Computed values

## monoclinic C$_{12}$H$_{24}$CaCl$_2$N$_6$O$_7$ in C2
r2SCAN+rVV10 results
mass-specific isochoric heat capacity at 298 K: 1.11 J/g·K

## rhombohedral Al$_2$ScCON in R$\bar{3}$m
DFT-r2SCAN results
mass-specific isochoric heat capacity at 298 K: 0.715 J/g·K

## tetragonal SnBa$_2$O$_2$Se$_2$ in I4/mmm
DFT-r2SCAN results
mass-specific isochoric heat capacity at 298 K: 0.280 J/g·K

## monoclinic Y$_4$N$_2$Te$_2$S in C2/m
DFT-r2SCAN results
mass-specific isochoric heat capacity at 298 K: 0.296 J/g·K